DFT results

Calculations on Al2GaP3 (Cc) with DFT (PBE) yield a unit cell volume (24 atoms) of 500.7 Å³.
With DFT (PBEsol), we obtain for MgTi (P4/nmm) a cell volume (4 atoms) of 76.12 Å³.
With DFT (r2SCAN), we obtain for Mg2SrBa3Si4O14 (Cm) a unit cell volume of 713.8 Å³ and a number of atoms in the cell of 48.
Calculations on Al2IrTa3C (Fd-3m) with DFT (r2SCAN) yield a unit cell volume of 1598 Å³ and a number of atoms in the cell of 112.
Calculations on BaCu10O6 (P42212) with r²SCAN+U yield a unit-cell volume of 987.4 Å³, a number of formula units Z of 4 and a volume per atom of 14.52 Å³.
With r²SCAN+rVV10, we obtain for CuMnP2S6 (C2) a cell volume of 394.4 Å³ and a number of formula units Z of 2.
Calculations on Mo7P12O43 (C2/m) with r²SCAN+U yield a volume of the conventional unit cell (124 atoms) of 1648 Å³.
Calculations on SnMoSe4 (P3m1) with vdW-DF yield a unit cell volume (Z = 1) of 162.1 Å³.
With BEEF-vdW, we obtain for Mg3ZnTe4 (P-43m) a unit cell volume of 286.8 Å³, a number of formula units Z of 1 and a volume per atom of 35.85 Å³.
Calculations on TiZr2HfSe8 (I-42m) with MACE-MPA-0 (machine-learned potential) yield a volume of the conventional unit cell of 577.1 Å³ and a number of atoms in the cell of 24.
Calculations on Ag3AsS4 (I-42m) with PET-OMAD-S (machine-learned potential) yield a conventional cell volume of 350.0 Å³ and a number of atoms in the cell of 16.
With DFT (PBEsol), we obtain for Cd3S2Te (Fdd2) a volume of the unit cell (Z = 16) of 2641 Å³.
With DFT (LDA), we obtain for NiPtSi2 (Pmc2_1) a unit cell volume (Z = 2) of 105.2 Å³ and a volume per atom of 13.15 Å³.
With DFT (LDA), we obtain for MgAgAs-type NiLuSb a cell volume V of 227.6 Å³, a number of formula units Z of 4 and a volume per atom of 18.97 Å³.
Calculations on AcLiPH (P4/nmm) with hybrid DFT (HSE06) yield a conventional cell volume (Z = 2) of 146.2 Å³.
With DFT (PBEsol), we obtain for monoclinic TaInO4 a unit cell volume of 145.3 Å³ and a number of atoms in the cell of 12.